1. C$_{14}$H$_{13}$BrO$_{3}$ (P$\bar{1}$): r²SCAN+rVV10 effective mass of holes at an angle of 10° to [1$\bar{1}$$\bar{1}$] 6.8 m_e, effective mass of holes at an angle of 24° to [110] 14 m_e, effective mass of holes at an angle of 3° to [1$\bar{1}$1] 25 m_e
2. KCu2CrCl8 (P-1): r²SCAN+U+rVV10 hole effective mass along a 1.6 m_e
3. Co$_{2}$LiO$_{4}$ (C2/c): r²SCAN+U effective hole mass along a direction tilted 16° from the c axis 2.5 m_e, m*$_{h}$,b 2.7 m_e, hole effective mass at 16° from the a* axis 7.3 m_e
4. Os$_{2}$SrBa$_{3}$O$_{9}$ (P$\bar{3}$m1): DFT-r2SCAN hole effective mass in the ab plane 2.0 m_e, c-axis hole mass m$_{h}$,c 5.9 m_e
5. RbCmPo$_{2}$ (R$\bar{3}$m): r²SCAN+rVV10 hole effective mass in the ab plane 0.39 m_e, c-axis hole mass m$_{h}$,c 2.4 m_e
6. Ag2AlBS4 (I-4): DFT-r2SCAN hole effective mass in the ab plane 0.92 m_e, c-axis hole mass m$_{h}$,c 2.3 m_e
7. Rb4KCu3F12 (I4/mmm, No. 139): DFT-r2SCAN hole effective mass in the ab plane 0.96 m_e, c-axis hole mass m$_{h}$,c 3.0 m_e
8. C12H9Cl4NO2 (P-1): r²SCAN+rVV10 hole band mass in a direction inclined at 17° to [100] 2.1 m_e, effective mass of holes at an angle of 2° to [110] 5.0 m_e
9. CaSr$_{8}$P$_{6}$ (R$\bar{3}$): r²SCAN+rVV10 hole effective mass in the ab plane 1.6 m_e, c-axis hole mass m$_{h}$,c 0.22 m_e
10. C$_{14}$H$_{8}$Mn$_{2}$N$_{12}$W (P$\bar{1}$): r²SCAN+rVV10 c-axis hole mass m$_{h}$,c 4.0 m_e
11. C$_{6}$H$_{26}$As$_{2}$Mn$_{3}$N$_{8}$S$_{6}$ (P$\bar{1}$): r²SCAN+rVV10 hole band mass in a direction inclined at 8° to [100] 1.8 m_e, effective hole mass along a direction tilted 20° from the normal to the a–b plane 3.7 m_e, hole effective mass m$_{h}$* at 22° from [010] 11 m_e
12. W$_{2}$GdTlO$_{8}$ (C2/c): DFT-r2SCAN m*$_{h}$,b 1.4 m_e, m$_{h}$* along [10$\bar{1}$] 1.6 m_e, effective hole mass along a direction tilted 21° from the normal to the a–b plane 2.0 m_e
13. CuInS2 (Pnma): DFT-r2SCAN c-axis hole mass m$_{h}$,c 0.80 m_e, hole effective mass along a 1.3 m_e, m*$_{h}$,b 1.9 m_e; vs experiment: CuInS2 (roquesite, I-42d): hole mass 1.3 m_e (Hall effect)
14. (C$_{10}$H$_{6}$)(C$_{8}$H$_{4}$N$_{2}$) (P$\bar{1}$): r²SCAN+rVV10 effective mass of holes at an angle of 2° to [101] 1.9 m_e, effective mass of holes at an angle of 14° to [1$\bar{1}$$\bar{1}$] 36 m_e
15. Sn$_{2}$PbGeBr$_{8}$ (P2/m): r²SCAN+rVV10 effective mass of holes at an angle of 15° to [10$\bar{1}$] 0.48 m_e, effective mass of holes at an angle of 17° to [101] 0.78 m_e, m*$_{h}$,b 1.1 m_e
16. AlTiO3 (P1, No. 1): r²SCAN+U hole effective mass m$_{h}$* at 3° from [010] 2.2 m_e, effective hole mass along a direction tilted 33° from the normal to the a–b plane 12 m_e
17. MnFeCl6 (C2/m): r²SCAN+U+rVV10 m$_{h}$* along [101] 0.67 m_e, m$_{h}$* along [10$\bar{1}$] 2.1 m_e
18. RuTlH$_{2}$F$_{8}$ (C2/m): r²SCAN+rVV10 c-axis hole mass m$_{h}$,c 0.91 m_e, hole effective mass along a* 25 m_e, m*$_{h}$,b 40 m_e
19. C$_{18}$H$_{20}$N$_{2}$O$_{4}$S$_{2}$ (P$\bar{1}$): r²SCAN+rVV10 effective mass of holes at an angle of 3° to [11$\bar{1}$] 0.91 m_e, effective mass of holes at an angle of 7° to [1$\bar{1}$$\bar{1}$] 3.6 m_e, effective mass of holes at an angle of 15° to [101] 13 m_e
20. Pt3V2Se8 (Pbam): DFT-r2SCAN c-axis hole mass m$_{h}$,c 1.0 m_e, hole effective mass along a 1.6 m_e, m*$_{h}$,b 2.3 m_e
21. Cr$_{4}$O$_{3}$F$_{9}$ (P1): r²SCAN+U effective mass of holes at an angle of 27° to [01$\bar{1}$] 3.0 m_e, hole effective mass at 29° from the a* axis 24 m_e, effective mass of holes at an angle of 7° to [111] 34 m_e
22. WLa$_{2}$O$_{6}$ (P2$_{1}$2$_{1}$2$_{1}$): DFT-r2SCAN hole effective mass along a 8.6 m_e, m*$_{h}$,b 14 m_e, c-axis hole mass m$_{h}$,c 18 m_e
23. CaBr$_{2}$·6H$_{2}$O (P321): r²SCAN+rVV10 c-axis hole mass m$_{h}$,c 0.54 m_e
24. FrClF$_{3}$ (I4/mmm): DFT-r2SCAN hole effective mass in the ab plane 2.7 m_e
25. Pm$_{2}$CePN$_{5}$ (I4/mcm): DFT-r2SCAN hole effective mass in the ab plane 0.88 m_e, c-axis hole mass m$_{h}$,c 0.68 m_e
26. CsAgCaCl4 (P21/m): r²SCAN+rVV10 m*$_{h}$,b 1.1 m_e, hole effective mass along a 22 m_e
27. Sr5Si2P6 (Pbam): r²SCAN+rVV10 c-axis hole mass m$_{h}$,c 0.23 m_e, hole effective mass along a 4.0 m_e, m*$_{h}$,b 4.9 m_e
28. Na3Sc2InS6 (C2/m): DFT-r2SCAN hole effective mass along a 0.82 m_e, m*$_{h}$,b 0.83 m_e, effective mass of holes along c* 6.2 m_e
29. Sr3CaCu2O6 (Cm): DFT-r2SCAN m*$_{h}$,b 0.28 m_e, hole band mass in a direction inclined at 3° to [100] 24 m_e
30. GaLi$_{3}$Cs$_{2}$S$_{4}$ (Ibam): DFT-r2SCAN c-axis hole mass m$_{h}$,c 1.8 m_e, hole effective mass along a 2.5 m_e, m*$_{h}$,b 3.6 m_e
31. Y$_{5}$O$_{10}$Se$_{2}$Cl$_{3}$ (C2/m): DFT-r2SCAN m*$_{h}$,b 0.71 m_e, hole effective mass along a 20 m_e